According to HSE, yttrium gallium aluminum nitride (YGa2AlN4) (I-4) has a volume of the conventional unit cell (16 atoms) of 201.0 Å³ and a volume per atom of 12.56 Å³.

At the r²SCAN level, the Ti-Tl compound Ti3Tl (Pm-3n) shows a volume of the conventional unit cell (Z = 2) of 144.8 Å³ and a volume per atom of 18.10 Å³.